With r²SCAN, we obtain for Bi2SnS4 (#166) a unit cell volume (hexagonal axes) of 557.6 Å³ and a number of atoms in the cell of 21.
With PBE, we obtain for ZrSiGeO6 (#3) a unit cell volume (9 atoms) of 167.4 Å³.
With HSE06, we obtain for Sc2HfN3 (#71) a unit cell volume (12 atoms) of 136.1 Å³.
With PBEsol, we obtain for Ba7PbW16O48 (#12) a unit cell volume (Z = 2) of 2131 Å³ and a volume per atom of 14.80 Å³.
Calculations on KMn4P3 (P4/mmm) with r²SCAN yield a unit cell volume (Z = 1) of 159.0 Å³.
With PBEsol, we obtain for TiNbCN (#160) a unit cell volume (hexagonal axes) of 122.5 Å³ and a number of formula units Z of 3.
Calculations on YHfAl (#129) with MACE-MPA-0 (machine-learned potential) yield a unit cell volume (Z = 2) of 146.1 Å³.
With r2SCAN+rVV10, we obtain for PdSeICl (#2) a unit cell volume (Z = 2) of 214.4 Å³.
With PBEsol, we obtain for In3GaAs4 (#38) a unit cell volume of 428.6 Å³ and a number of formula units Z of 2.
With PBE0, we obtain for phenakite-type lithium orthomolybdate a unit cell volume (hexagonal axes, 126 atoms) of 1709 Å³.
With r2SCAN+SOC, we obtain for LaPtAu2 (#139) a unit cell volume of 165.0 Å³ and a number of atoms in the cell of 8.
With EAM (force field), we obtain for AgAu2Fe4 (Cmmm) a unit cell volume of 196.5 Å³, a number of formula units Z of 2 and a volume per atom of 14.04 Å³.